{"compound": "PbCaO2", "space_group": "Pmma, No. 51", "method": "DFT-PBE", "conventional cell volume [Å³]": 134.3, "number of formula units Z": 2}
{"compound": "Sr3GeO", "space_group": "Imma", "method": "DFT-PBEsol", "conventional cell volume (Z = 4) [Å³]": 500.3}
{"compound": "BaRuFeS6", "space_group": "P-6m2, No. 187", "method": "DFT-PBEsol", "conventional cell volume (Z = 1) [Å³]": 195.0, "volume per atom [Å³]": 21.66}
{"compound": "K4CdP2", "space_group": "R-3m, No. 166", "method": "DFT-HSE06", "conventional cell volume (hexagonal axes) [Å³]": 766.5, "number of formula units Z": 3, "volume per atom [Å³]": 36.50}
{"compound": "GeSb2Se2Te2", "space_group": "R-3m, No. 166", "method": "DFT-PBEsol", "conventional cell volume (hexagonal axes) [Å³]": 552.5, "number of formula units Z": 3, "volume per atom [Å³]": 26.31}
{"compound": "BaSi4O9", "space_group": "C2/m, No. 12", "method": "PBE0", "conventional cell volume (Z = 4) [Å³]": 828.2}
{"compound": "SnWO5", "space_group": "I4mm, No. 107", "method": "DFT-r2SCAN", "conventional cell volume [Å³]": 258.9, "number of formula units Z": 2}
{"compound": "Li2Cr2O7", "space_group": "Pnma", "method": "r2SCAN+rVV10", "conventional cell volume (44 atoms) [Å³]": 761.2}
{"compound": "NiV2Se4S2", "space_group": "C2/m", "method": "r2SCAN+rVV10", "conventional cell volume [Å³]": 337.3, "number of atoms in the cell": 18}
{"compound": "BiAsO4", "space_group": "I4_1/a, No. 88", "method": "DFT-r2SCAN", "conventional cell volume [Å³]": 303.8, "number of atoms in the cell": 24}
{"compound": "YPdSi", "space_group": "Pmmn, No. 59", "method": "DFT-r2SCAN", "conventional cell volume (Z = 8) [Å³]": 449.8}
{"compound": "RbY2SbS5", "space_group": "Cmc2_1, No. 36", "method": "r2SCAN+rVV10", "conventional cell volume (Z = 4) [Å³]": 931.3, "volume per atom [Å³]": 25.87}
{"compound": "CaLaAgTe3", "space_group": "Cmcm", "method": "DFT-PBEsol", "conventional cell volume (24 atoms) [Å³]": 726.3}
{"compound": "CoNiSi4", "space_group": "R-3m, No. 166", "method": "SevenNet-0 (machine-learned potential)", "conventional cell volume (hexagonal axes) [Å³]": 471.5, "number of formula units Z": 6}
{"compound": "Li3Zn", "space_group": "P-6m2, No. 187", "method": "DFT-r2SCAN", "conventional cell volume [Å³]": 68.95, "number of formula units Z": 1, "volume per atom [Å³]": 17.24}
{"compound": "Cu16Cd7ZnO32", "space_group": "I-4, No. 82", "method": "r2SCAN+U", "conventional cell volume (112 atoms) [Å³]": 1179}
{"compound": "NaLiZnTe2", "space_group": "P3m1, No. 156", "method": "SevenNet-l3i5 (machine-learned potential)", "conventional cell volume [Å³]": 135.3, "number of formula units Z": 1}
{"compound": "cubic CaSiO3 perovskite", "space_group": "Pm-3m", "method": "AFQMC", "conventional cell volume (Z = 1) [Å³]": 45.70}
{"compound": "HfTiN2BrCl", "space_group": "Pm, No. 6", "method": "SevenNet-0+D3(BJ) (machine-learned potential)", "conventional cell volume [Å³]": 222.8, "number of formula units Z": 2, "volume per atom [Å³]": 18.57}
{"compound": "PbLa2I2", "space_group": "P-3m1, No. 164", "method": "r2SCAN+rVV10", "conventional cell volume (Z = 1) [Å³]": 203.0}
{"compound": "ScLiO2", "space_group": "P6_3/mmc, No. 194", "method": "DFT (LDA)", "conventional cell volume (Z = 2) [Å³]": 96.23}
{"compound": "FeNiZn4Ag2", "space_group": "P4/mmm, No. 123", "method": "PET-OMat-S (machine-learned potential)", "conventional cell volume [Å³]": 113.8, "number of atoms in the cell": 8, "volume per atom [Å³]": 14.22}
{"compound": "hcp Ag", "space_group": "P63/mmc", "method": "DFT-r2SCAN", "conventional cell volume [Å³]": 34.64, "number of atoms in the cell": 2}
{"compound": "NbVSi2", "space_group": "Pmmm, No. 47", "method": "DFT-PBE", "conventional cell volume [Å³]": 58.06, "number of atoms in the cell": 4, "volume per atom [Å³]": 14.51}
{"compound": "LaYAl2O6", "space_group": "R32, No. 155", "method": "DFT-PBEsol", "conventional cell volume (hexagonal axes) [Å³]": 314.7, "number of atoms in the cell": 30}
{"compound": "RaNpO3", "space_group": "Imma", "method": "DFT-r2SCAN", "conventional cell volume [Å³]": 352.8, "number of formula units Z": 4}
{"compound": "Sc3Sb2Te", "space_group": "P-3m1, No. 164", "method": "DFT-PBEsol", "conventional cell volume (Z = 1) [Å³]": 146.9}
{"compound": "RbAgSiTe3", "space_group": "P2_13, No. 198", "method": "r2SCAN+rVV10", "conventional cell volume (Z = 12) [Å³]": 2619}
{"compound": "AgZnF3", "space_group": "Pnma, No. 62", "method": "DFT-PBEsol", "conventional cell volume [Å³]": 247.8, "number of formula units Z": 4}
{"compound": "Ca2IrO4", "space_group": "I4/mmm", "method": "DFT-HSE06", "remark": "doubtful: the cell isn't fully relaxed", "conventional cell volume (Z = 2) [Å³]": 176.8}
{"compound": "Zn2Al2Se5", "space_group": "Cmc21", "method": "DFT-r2SCAN", "conventional cell volume (36 atoms) [Å³]": 877.3, "volume per atom [Å³]": 24.37}
{"compound": "HfZrPb", "space_group": "P4/nmm, No. 129", "method": "BEEF-vdW", "conventional cell volume [Å³]": 144.2, "number of atoms in the cell": 6, "volume per atom [Å³]": 24.04}